DFT results

lutetium indium selenide (LuInSe₂) (#166) was studied in DFT-r2SCAN, where its cell volume V (hexagonal axes, Z = 3) equals 330.8 Å³.